According to r²SCAN, Ag$_{2}$TiV$_{2}$S$_{6}$ [C2/m] has a magnetic moment of 0.0 μB/atom.
According to PBEsol+SOC, the UPS(100) surface [P4/nmm] (3.7-Å-thick slab) has a magnetic moment of 0.8 μB/atom.